First-principles data

compound, symmetry, case, functional, remark, result
hexagonal cadmium(II) telluride, -, conduction-band electrons, r²SCAN+SOC, -, Seebeck coefficient S at T = 600 K and doping concentration 1e+18 cm⁻³ -287 uV/K; Seebeck coefficient S at T = 600 K and doping concentration 1e+19 cm⁻³ -121 uV/K
AgCuCdSiSe4, I-4, Cr on Cu's site, r²SCAN with HSE06 band edges, further charges may be stable, "zero-phonon line (ZPL) for hole capture at q = 0 0.95 eV; lattice reorganization energy λ (h⁺ capture, initial q = 0) 0.13 eV; PL peak position for radiative hole capture by the 0 charge state 0.82 eV; emission FWHM at room temperature for hole capture in charge state 0 0.19 eV"
V4InSnC2, P-6m2, -, DFT-r2SCAN, -, magnetic moment 0.00 μB per atom
Ba6PdSb2, P-62m, -, r²SCAN+rVV10, -, Js 0.009 T; spin polarization at the Fermi level 9 %